Calculated properties

We ran Boltzmann equation in r²SCAN+U on monoclinic WO₂ (space group P2₁/c, #14) (remark: without scattering by spins) and found that its lattice thermal conductivity anisotropy κ_max/κ_min at 300 K (r2SCAN+U, BTE) is 1.79, its lattice thermal conductivity along the least conductive direction at 300 K (BTE, r2SCAN+U) is 14.15 W/(m·K) and its r2SCAN+U direction-averaged lattice thermal conductivity κ_L at 300 K is 21.4 W/(m·K). We ran PBEsol on trigonal potassium sodium cadmium antimonide KNaCd₂Sb₂ (space group P3̄m1, #164) and found that its C33 is 21.86 GPa, its C44 is 12.15 GPa, its Poisson's ratio (Hill) is 0.243, its isotropic aggregate V_P is 3.023 km s⁻¹, its v_t (polycrystal) is 1.762 km s⁻¹ and its θ_D from elastic constants is 189.1 K. When a (110)-oriented surface of cubic intermetallic YbGa (space group Pm3̄m, #221) (7.5 Å thick) is calculated with PBEsol, the vacuum work function is 3.64 eV. When U2VS6 (space group P21/c) is calculated with r2SCAN, the unscreened plasma frequency is 0.57 eV, the RMS Fermi velocity is 0.77 ×10⁵ m/s, the resistivity–mean free path product (ρλ) is 127 ×10⁻¹⁶ Ω m², the lowest plasma frequency ω_p is 0.36 eV, the Drude plasma energy (maximum over directions) is 0.66 eV and the ρλ product along the best axis is 97.8 ×10⁻¹⁶ Ω m². We ran r²SCAN+U on monoclinic lithium manganese fluoride LiMn₂F₇ (space group C2/c, #15) and found that its shear modulus G is 32 GPa and its Young's modulus (Y) is 78 GPa. We ran r²SCAN + SOC on tetragonal yttrium manganese phosphide YMn₂P₂ (space group I4/mmm, #139) and found that its MAE per unit volume is 0.50 MJ/m³ and its magnetic anisotropy energy (MAE) is 0.13 meV per magnetic atom. When orthorhombic intermetallic SrNiSn (space group Pnma, #62) is calculated with r2SCAN, the formation energy is -0.40 eV atom⁻¹. When O vacancy in Zn2OS (space group I-42d) is calculated with r²SCAN with HSE06 band edges (remark: further charges may be stable), the zero-phonon line for electron capture in charge state +1 is 1.53 eV, the relaxation energy for electron capture in charge state +1 is 1.10 eV, the average phonon energy ⟨ħω⟩ for electron trapping at a defect of charge +1 is 19 meV, the lower bound on the Huang–Rhys factor S for electron capture in charge state +1 is 59.1 and the classical activation energy for non-radiative electron capture by a centre of charge +1 is 0.04 eV. When hexagonal barium aluminum oxide BaAl₂O₄ (space group P6₃22, #182) is calculated with r2SCAN, the position of the strongest Raman peak is 63 1/cm, the area fraction of the most intense Raman line in per cent is 24, the scattering efficiency of the strongest Raman line is 28 ×10⁻⁹ per cm per sr, the Raman efficiency summed over all modes is 110 ×10⁻⁹ per cm per sr and the directionally averaged high-frequency permittivity is 2.86. We ran r2SCAN on orthorhombic intermetallic Sr₂IrAgAl₄ (space group Amm2, #38) and found that its formation energy is -0.49 eV atom⁻¹. We ran r2SCAN on MgZn4Be3Te8 (space group P1) and found that its shear modulus G is 28 GPa and its Young's modulus (Y) is 70 GPa. We ran r2SCAN on hexagonal intermetallic Mg₂In (space group P6̄2m, #189) and found that its interband imaginary permittivity ε″ at 3 eV is 7.9 and its interband imaginary permittivity ε″ at 5 eV is 1.3. When triclinic iron osmium aluminum silicide Fe₈OsAl₆Si₉ (space group P1̄, #2) is calculated with r2SCAN, the bulk modulus is 169 GPa. We ran r²SCAN+rVV10 on the LaZn (100)/SnF₃ (100) interface (remark: this method failed a lab check: work of separation) and found that its ideal work of separation is 4.33 J/m^2. We ran r²SCAN+rVV10 on trigonal strontium calcium silver antimonide SrCaAg₂Sb₂ (space group P3̄m1, #164) and found that its B/G is 1.64, its longitudinal elastic wave velocity (v_l) is 3.92 km s⁻¹, its speed of sound (transverse waves) is 2.27 km s⁻¹, its average speed of sound is 2.52 km s⁻¹, its T_D is 251 K and its glass limit of κ_lat is 0.53 W/(m·K). We ran r2SCAN on monoclinic Cu₃In₂(PO₄)₄ (space group P2₁/c, #14) and found that its gravimetric heat capacity at constant volume (298 K) is 0.522 J/(g K). When Ti3NbSn2N2 (space group P3m1) is calculated with r2SCAN, the hyperbolic bandwidth is 0.00 eV and the mean imaginary dielectric constant ε₂ due to interband transitions at wavelengths of 800 to 2500 nm is 35. When a (112̄0)-oriented surface of trigonal lanthanum aluminum tungsten oxide LaAlWO₆ (space group P312, #149) (10.1 Å thick) is calculated with SCAN+rVV10, the surface IP is 7.33 eV. We ran r²SCAN+rVV10 on monoclinic AgGeTeS (space group Cm, #8) and found that its real permittivity ε′ at 633 nm is 6.9 and its absorptive part ε_2 of the complex permittivity for 633 nm light is 3.4. We ran r2SCAN on orthorhombic intermetallic Y₂PdAu₃ (space group Pmm2, #25) and found that its unscreened plasma frequency is 4.97 eV, its RMS Fermi velocity is 6.27 ×10⁵ m/s, its resistivity–mean free path product (ρλ) is 13.3 ×10⁻¹⁶ Ω m², its lowest plasma frequency ω_p is 4.56 eV, its Drude plasma energy (maximum over directions) is 5.25 eV and its ρλ product along the best axis is 11.9 ×10⁻¹⁶ Ω m². We ran r²SCAN + SOC on LaSeF (space group P-6m2) and found that its equilibrium electron-hole pair density of the undoped crystal at 900 K is 2.8e+15 cm^-3. We ran r²SCAN+U+rVV10 on Tl3V2Cl7 (space group Cmmm) and found that its cell volume per atom is 24.9 Å3/atom. We ran HSE06 + SOC on monoclinic Bi₄Te₃Se₃ (space group Cm, #8) and found that its conduction-band effective mass along the lightest axis is 0.14 m₀, its largest principal electron effective mass is 1.4 m₀, its density-of-states mass of conduction electrons is 0.33 m₀, its effective conduction band density of states (300 K) is 4.7e+18 cm^-3, its hole effective mass is 0.32 m₀ and its smallest principal hole effective mass is 0.23 m₀. When hexagonal tungsten molybdenum selenide W₃MoSe₈ (space group P6̄m2, #187) is calculated with r²SCAN and r²SCAN+rVV10, the low-frequency dielectric constant is 12.2.